Simulation summary

compound  symmetry  functional  result
α-BiTaO4  -  DFT (PBE)  unit cell volume 344.4 Å³; number of atoms in the cell 24
Ru  No. 229  DFT (PBEsol)  volume of the unit cell 27.45 Å³; number of atoms in the cell 2